Q: What does r²SCAN+rVV10 give for SrGa2S4 (Cccm)?
A: The total spin moment is 0.00 μB/formula unit.

Task: estimate the r²SCAN result for tetragonal K<sub>2</sub>ZnTe<sub>2</sub> (I4/mmm).
Answer: total spin moment 0.00 μB/formula unit

Q: What does PBEsol give for cubic Nb<sub>4</sub>Pt<sub>4</sub>In<sub>3</sub>Ga (P-43m)?
A: The total spin moment is 0.00 μB/formula unit.

Q: What does r²SCAN give for hexagonal Tc<sub>3</sub>CN (P6<sub>3</sub>mc)?
A: The total spin moment is 0.00 μB/formula unit.